TiNb2GaC3 in R3m
functional: PBEsol+DMFT
Sommerfeld coefficient: 17.136 mJ/(mol K²)

CaCo<sub>4</sub>In<sub>6</sub> in I-42m
functional: PBEsol+DMFT
Sommerfeld coefficient: 59.39 mJ/(mol K²)

BaMg<sub>2</sub>LaFe in P4/mmm, -2% biaxial strain in the (001) plane
functional: PBEsol+DMFT
Sommerfeld coefficient: 13.520 mJ/(mol K²)

RhCo<sub>3</sub>C in Pm-3m, on the lattice of RhCo3N
functional: PBEsol+DMFT
Sommerfeld coefficient: 31.285 mJ/(mol K²)

Hf<sub>2</sub>TiO in Cc, on the lattice of Hf2ZrO
functional: PBEsol+DMFT
Sommerfeld coefficient: 3.676 mJ/(mol K²)

Cr<sub>3</sub>Pd in Pm-3n
functional: PBEsol+DMFT
Sommerfeld coefficient: 19.980 mJ/(mol K²)

MoSi2-type Ti2Pd in I4/mmm, (101) surface, 5.9 Å film
functional: PBEsol+DMFT
Sommerfeld coefficient: 13.005 mJ/(mol K²)

Co<sub>5</sub>CuAl<sub>4</sub> in P4/mmm
functional: PBEsol+DMFT
Sommerfeld coefficient: 17.44 mJ/(mol K²)

NbPt<sub>3</sub> in Pm-3m
functional: PBEsol+DMFT
Sommerfeld coefficient: 17.784 mJ/(mol K²)

MoW3 in Fm-3m
functional: PBEsol+DMFT
Sommerfeld coefficient: 4.908 mJ/(mol K²)

VW<sub>3</sub>Se<sub>7</sub>Te in P3m1
functional: PBEsol+DMFT
Sommerfeld coefficient: 21.83 mJ/(mol K²)

MgLa<sub>2</sub>Co<sub>2</sub> in Cmmm, +2.4% uniaxial strain along [001], other dimensions held
functional: PBEsol+DMFT
Sommerfeld coefficient: 21.400 mJ/(mol K²)

Fe<sub>3</sub>B in Pnma
functional: PBEsol+DMFT
Sommerfeld coefficient: 43.56 mJ/(mol K²)

VSe in P-6m2
functional: PBEsol+DMFT
Sommerfeld coefficient: 7.878 mJ/(mol K²)

CoPtNi<sub>3</sub>Al<sub>5</sub> in P4mm, P4mm order with 9% unlike pairs
functional: PBEsol+DMFT
Sommerfeld coefficient: 17.54 mJ/(mol K²)

CoPdNi in Imm2, +0.8% biaxial strain in the (001) plane
functional: PBEsol+DMFT
Sommerfeld coefficient: 101.01 mJ/(mol K²)

TiTe<sub>3</sub> in P4/mmm
functional: PBEsol+DMFT
Sommerfeld coefficient: 83.12 mJ/(mol K²)

Sr<sub>2</sub>CuO<sub>3</sub> in Immm, -2% biaxial strain in the (010) plane
functional: PBEsol+DMFT
Sommerfeld coefficient: 2.472 mJ/(mol K²)

CsRu2As2 in I4/mmm
functional: PBEsol+DMFT
Sommerfeld coefficient: 9.530 mJ/(mol K²)

Co<sub>2</sub>Pt<sub>3</sub>Ni<sub>4</sub> in C2/m
functional: PBEsol+DMFT
Sommerfeld coefficient: 150.48 mJ/(mol K²)

Co<sub>2</sub>AgCu in R-3m
functional: PBEsol+DMFT
Sommerfeld coefficient: 119.76 mJ/(mol K²)

Ir<sub>3</sub>Co(100) in I4/mmm, 3.7 Å film
functional: PBEsol+DMFT
Sommerfeld coefficient: 89.08 mJ/(mol K²)

Ti<sub>4</sub>In, (010) surface slab, about 8 Å thick ({001} on the underlying tetragonal axes)
functional: PBEsol+DMFT
Sommerfeld coefficient: 34.595 mJ/(mol K²)

Ca2Co3Au in R-3m
functional: PBEsol+DMFT
Sommerfeld coefficient: 101.70 mJ/(mol K²)